First-principles data

Crystal  Space group  Theory  Result
chalcopyrite CuTlSe2  -  SCAN  unit-cell volume 405.9 Å³; number of atoms in the cell 16
La8AuIn2  No. 12  DFT (r2SCAN)  conventional cell volume 719.2 Å³; number of atoms in the cell 22; volume per atom 32.69 Å³
C16 Al2Cu  -  EAM (force field)  cell volume V (Z = 4) 189.0 Å³
RaSi2P2  P42mc  DFT (r2SCAN)  cell volume 488.8 Å³; number of atoms in the cell 20; volume per atom 24.44 Å³
AgTi3  No. 139  PET-OMat-S (machine-learned potential)  conventional cell volume (Z = 2) 137.0 Å³; volume per atom 17.12 Å³
YSc2Ge  No. 123  DFT (r2SCAN)  volume of the unit cell (80 atoms) 1889 Å³
BGO (BGO)  -  vdW-DF2  volume of the unit cell 1281 Å³; number of atoms in the cell 76
tungsten mononitride  No. 194  DFT (PBEsol)  cell volume 40.35 Å³; number of atoms in the cell 4; volume per atom 10.09 Å³
Ba5H2S2I4  No. 63  DFT (r2SCAN)  unit cell volume (52 atoms) 1908 Å³
rosiaite-type strontium metaantimonate  -  MACE-MPA-0 (machine-learned potential)  volume of the conventional unit cell 135.4 Å³; number of formula units Z 1
L12 YTl3  -  DFT (PBEsol)  unit cell volume 103.0 Å³; number of formula units Z 1
PtBi6Te2  No. 164  r2SCAN+D4  cell volume 289.1 Å³; number of atoms in the cell 9
SiPb  I-4m2  DFT (PBE)  volume of the unit cell 98.16 Å³; number of atoms in the cell 4
Rb2Cu4Se3  No. 69  r2SCAN+rVV10  unit cell volume (36 atoms) 986.8 Å³
Ag3AuAl4  No. 107  DFT (PBEsol)  unit-cell volume (Z = 2) 260.5 Å³
bismuth nickelate  No. 99  DFT (PBEsol)  unit-cell volume 55.78 Å³; number of formula units Z 1; volume per atom 11.16 Å³
γ-TiAl  P4/mmm  MACE-MPA-0 (machine-learned potential)  unit cell volume 32.30 Å³; number of formula units Z 1
Ca3NP  P63/mmc  OFR2  unit-cell volume 207.4 Å³; number of atoms in the cell 10
Pb2MgSe3  Immm  PET-OMat-S (machine-learned potential)  unit cell volume 325.1 Å³; number of formula units Z 2
magnesium sulphide  No. 176  DFT (r2SCAN)  unit cell volume 294.2 Å³; number of atoms in the cell 12
MnFe3C4  Pmm2  DFT (r2SCAN)  volume of the conventional unit cell (8 atoms) 61.24 Å³
ordered Ga0.4Al0.6P0.4As0.6  No. 44  DFT (PBE)  volume of the conventional unit cell (20 atoms) 449.7 Å³; volume per atom 22.48 Å³
PdNiGe2  No. 26  PET-OMat-S (machine-learned potential)  unit cell volume 120.9 Å³; number of atoms in the cell 8
Cd5HgZn2Te8  No. 156  PET-OMAD-S (machine-learned potential)  unit cell volume 523.7 Å³; number of formula units Z 1; volume per atom 32.73 Å³
Ag7Pt  No. 225  DFT (PBEsol)  conventional cell volume (Z = 4) 522.5 Å³; volume per atom 16.33 Å³
Si4C3Ge  No. 160  rev-vdW-DF2  cell volume (hexagonal axes, Z = 3) 323.0 Å³; volume per atom 13.46 Å³
Ru2NiPdP2  P-4m2  SevenNet-0 (machine-learned potential)  unit cell volume (6 atoms) 84.39 Å³
YRu2B2  Fddd  DFT (r2SCAN)  unit cell volume 570.4 Å³; number of atoms in the cell 40
Co3MnSe8  No. 148  DFT (r2SCAN)  conventional cell volume (hexagonal axes, Z = 3) 657.0 Å³
Gd3As2Bi  P-3m1  HISS  unit cell volume (6 atoms) 165.6 Å³; volume per atom 27.60 Å³
V3As2O9  P4bm  r2SCAN+U+rVV10  volume of the unit cell 342.2 Å³; number of atoms in the cell 28
CaSn2Pb2S5  No. 44  DFT (PBEsol)  volume of the unit cell (20 atoms) 488.4 Å³